Formula & Space group & Case & Method & Remark & Result \\
\hline
V8N & P42/mnm & - & DFT-r2SCAN & - & K0 214 GPa \\
InAl2As3 & Cc & As vacancy, site 4a at 0.14 0.09 0.39 & r2SCAN+rVV10 with HSE06 band edges & - & (+/0) CTL above the VBM 0.96 eV; (+/0) CTL below the CBM 1.08 eV; (0/-) CTL above the VBM 1.00 eV; (0/-) CTL below the CBM 1.04 eV; (-/2-) CTL above the VBM 1.94 eV; (-/2-) CTL below the CBM 0.10 eV \\
Ni1 Pt1 Ta1 Zn1 & #119 & - & PET-OMat-S (machine-learned potential) & - & lowest zone-centre optic mode frequency (negative when imaginary) 122.6 cm^-1 \\
YAg7Zn5 & Imm2 & - & DFT-r2SCAN & - & interband imaginary permittivity ε″ at 3 eV 6.0; interband imaginary permittivity ε″ at 5 eV 5.2 \\
Ag1 Br6 K2 Tl3 & #12 & - & r2SCAN+rVV10 & - & electric field gradient Vzz at K 0.44 ×10²¹ V/m²; asymmetry parameter η of the K EFG tensor 0.71; magnitude of the K quadrupole coupling constant 0.637 MHz; highest K NQR frequency 0.344 MHz; electric field gradient Vzz at Ag 4.07 ×10²¹ V/m²; asymmetry parameter η of the Ag EFG tensor 0.09 \\
InP & F-43m & N migration by the vacancy mechanism, zinc-blende, on P's site, paired with a vacancy of P, charge +1 & DFT-r2SCAN & - & migration barrier for 3D percolation 2.51 eV; highest saddle-point energy for solute jumps 2.51 eV \\
PbCd2SeTe2 & P3m1 & at 2 GPa & TPSSh & - & theoretical electronic band gap 1.11 eV \\
Fe1 O3 Rb3 & #12 & - & r2SCAN+U & - & average self-force constant of Rb 46 N/m; average self-force constant of Fe 321 N/m; average self-force constant of O 132 N/m \\
amorphous Ge49In14Se37 & - & - & r2SCAN+rVV10 & a learned potential made the glass & material density 5.196 g/cm^3; elastic modulus 44.555 GPa; mean coordination number 3.467; average bond length 2.559 Å; formation energy E_f -0.141 eV atom⁻¹ \\
Cs4CdZnSi2 & C2/m & - & DFT-HSE06 & - & theoretical Eg^dir 0.846 eV \\
Al1 Er1 Pd1 & #62 & - & DFT-r2SCAN & - & total e–ph coupling constant 0.33; share of the total EPC constant due to the three lowest-frequency phonon branches 26 %; superconducting Tc without 4f moments 0.00 K; Tc (anisotropic gap, no 4f moments) 0.00 K; γ (with electron-phonon mass enhancement) 3.7 mJ/(K² mol of formula units); spin-summed density of states at the Fermi energy 0.39 per eV per atom \\
Al2 As4 Sr3 & #15 & - & r2SCAN and r2SCAN+rVV10 & - & max. polar LO freq. 351 cm^-1 \\
film of Sb2Te(0001) [P-3m1] on Sr3SiO(010) [Pnma] & - & - & r2SCAN+rVV10 & this method failed a lab check: work of separation & work of separation 1.00 J/m² \\
Cu1 In1 Ti1 & #216 & - & DFT-r2SCAN & - & formation enthalpy -0.12 eV atom⁻¹ \\
Ca1 Mg2 O4 Zn1 & #25 & - & r2SCAN+D3(BJ)-ATM & - & maximum phonon frequency at Γ (simulation cell) 585.1 cm^-1; mixing energy relative to CaMgO2 and ZnMgO2 in the Pmmn structure 32.64 meV/atom \\
B2 Ca1 Ge1 O6 & #148 & - & DD-RSH-CAM with spin-orbit coupling & - & theoretical excess of the smallest direct bandgap over the fundamental bandgap at the DD-RSH-CAM level 0.13 eV \\